First-principles data

crystal, theory, remark, electron Schottky barrier [eV], hole Schottky barrier [eV]
Ni2Ga3/diamond (001) contact, r2SCAN with HSE06 band edges, this method failed its lab check, 4.73, 0.57
Nb3Pt (110)/cubic ZnS (110) contact, r2SCAN+rVV10 with HSE06 band edges, this method failed a lab check: a barrier's change between two metals on one substrate, 1.39, 2.01
HoMg (100)/ZrOS (100) contact, r2SCAN+rVV10 with HSE06 band edges, this method failed a lab check: a barrier's change between two metals on one substrate; 4f levels left out, 0.47, 3.01
MoAl5/AlN (0001) contact, r2SCAN with HSE06 band edges, this method failed its lab check, 2.40, 3.21